Rh7Ge [Pmm2]; MACE-MPA-0 (machine-learned potential); shear modulus (Hill average): 83.23 GPa; Young's modulus (Hill average): 225.5 GPa; Poisson's ratio (Hill average): 0.355; longitudinal speed of sound in a polycrystal: 5.631 km/s; transverse speed of sound in a polycrystal: 2.673 km/s; elastic Debye temperature: 370.3 K
Au3Al5 [Pmmm]; EAM (force field) (remark: doubtful: the cell is unstable against strain in DFT); shear modulus (Hill average): 23.16 GPa; Young's modulus (Hill average): 64.39 GPa; Poisson's ratio (Hill average): 0.390; longitudinal speed of sound in a polycrystal: 3.796 km/s; transverse speed of sound in a polycrystal: 1.612 km/s; elastic Debye temperature: 211.4 K